Calculated properties

r²SCAN+U+rVV10 predicts that Mn3Ga2Cl8 in #12 has a Vzz(Ga) of -1.48 ×10²¹ V/m², an electric field gradient asymmetry η at the gallium nucleus of 0.10, a Ga quadrupolar coupling constant CQ (absolute value) of 6.13 MHz and a highest NQR transition frequency for Ga of 3.07 MHz.